| formula | symmetry | functional | hull distance [meV/atom] | cohesive energy of the solid [eV atom⁻¹] | density of states at the Fermi level [per eV per atom] | bare electronic specific heat coefficient γ [mJ/(mol K²)] | density ρ [g/cm3] |
|---|---|---|---|---|---|---|---|
| VFe₅Al₄ | P4/mmm | r2SCAN meta-GGA | 65 | 4.43 | 0.30 | 7.1 | 5.88 |